DFT results

[hybrid DFT (HSE06)] Mg2Ge3O8 (P63mc): lattice thermal conductivity along a at 300 K by the Boltzmann equation in HSE06 = 15.71 W/(m K), lattice thermal conductivity along b at 300 K by the Boltzmann equation in HSE06 = 15.71 W/(m K), lattice thermal conductivity along c at 300 K by the Boltzmann equation in HSE06 = 9.63 W/(m K), free path beyond which half of the heat is carried at 300 K by the Boltzmann equation in HSE06 = 58.1 nm, mean lattice thermal conductivity with one isotope of each element at 300 K by the Boltzmann equation in HSE06 = 13.96 W/(m K), share of the heat-carrying phonons' scattering that is by four-phonon collisions at 300 K by the Boltzmann equation in HSE06 = 2.1 %